[r2SCAN+D4] zinc-blende ZnS (space group F-43m): highest zone-center phonon frequency with LO-TO splitting = 346 cm-1, ωLO(q → 0) = 346 cm-1; vs measured: zone-centre LO phonon = 352 cm⁻¹ (β)
[r2SCAN+SOC] Fr₂NbRbTe₄ (space group I4̄2m): calculated widest band gap in the vicinity of the Fermi level = 1.393 eV, calculated occupied-unoccupied gap = 1.393 eV
[r2SCAN+U] NiNb₂O₆ (nickel niobate) (space group Pbcn): pressure derivative of the band gap = -18.7 meV/GPa, calculated band gap volume deformation potential = 3.11 eV, d(log moment)/d(log volume) = -0.03, bulk modulus (K) = 166 GPa
[r2SCAN+rVV10 with HSE06 band edges] hexagonal MoS₂(0001)/SrZnO₂(100): VBO (MoS₂ relative to SrZnO₂) = -0.219 eV, CBO (MoS₂ relative to SrZnO₂) = -2.63 eV
[r2SCAN meta-GGA] As₃Ga₃In₂Sb₂ (space group R3m): lowest q = 0 optical phonon frequency ν_opt (minus sign if imaginary) = 30.40 cm-1
[r2SCAN meta-GGA] AsBrF₆Rb₂ (space group C2/m): hole effective mass along the a axis = 23 m0, effective hole mass parallel to b = 32 m0
[r2SCAN+U] V2OF5 (space group C2): n(V 3d) per atom summed over filled states = 2.9, VBM-referenced center of mass of the occupied V 3d partial DOS = -3.15 eV, n(O 2p) per atom summed over filled states = 4.6, VBM-referenced center of mass of the occupied O 2p partial DOS = -3.87 eV, n(F 2p) per atom summed over filled states = 5.6, VBM-referenced center of mass of the occupied F 2p partial DOS = -4.99 eV
[HSE06 hybrid DFT] Li₃MoO₈P₂ (space group C2/m): calculated direct band gap = 4.04 eV
[r2SCAN+rVV10] NH₃ (ammonia) (space group P2₁3): one-dimensional rms displacement of N atoms at 0 K = 0.089 angstrom, one-dimensional rms displacement of H atoms at 0 K = 0.163 angstrom
[r2SCAN meta-GGA] GaSc₂Y (space group P4/mmm): shortest Sc–Ga bond length = 2.91 angstrom, Y–Y nearest-neighbor distance = 3.34 angstrom
[r2SCAN meta-GGA] BiIn₅Mg₆ (space group Immm): ε2^inter(3 eV) = 9.2, ε2^inter(5 eV) = 1.7
[r2SCAN+rVV10] Sr(XeF2)3(PF6)2 (space group C2/m): hole mass 4° off the a-axis = 34 m0
[r2SCAN meta-GGA] GaSe₃Y₄ (space group Pm3̄m): Y 4d partial density of states at the Fermi level per eV per Y atom = 0.41, Ga 4s partial density of states at the Fermi level per eV per Ga atom = 0.004, Ga 4p partial density of states at the Fermi level per eV per Ga atom = 0.31, Se 4p partial density of states at the Fermi level per eV per Se atom = 0.041
[r2SCAN+D3(BJ)] C₁₀H₂₂Cl₄Se₂Sn (space group C2/c), at 2 GPa: effective mass of electrons = 3.16 m0
[r2SCAN with HSE06 band edges] Be₂CdSe₃ (space group Fdd2), Br dopant on a Se site, site 16b at 0.03 0.42 0.62, in the growth that favours it most: formation energy in the +1 charge state with the Fermi level at the valence band maximum = -0.91 eV, formation energy in the -1 charge state with the Fermi level at the valence band maximum = 4.80 eV
[HSE06 hybrid DFT] Ba₂HfO₆V (space group I4/mmm): max. abs. magnetic moment per V atom (within atomic spheres) = 0.79 μ_B